crystal & symmetry & method & hull distance [meV/atom] & cohesion energy [eV per atom] & electronic DOS g(E$_F$) [per eV per atom] & unenhanced Sommerfeld coefficient γ [mJ/(mol K²)] & mass density [g/cc] \\
\hline
SrMg3Ag2 & P6/mmm & r2SCAN meta-GGA & 0.0 & 2.32 & 0.44 & 6.18 & 4.31 \\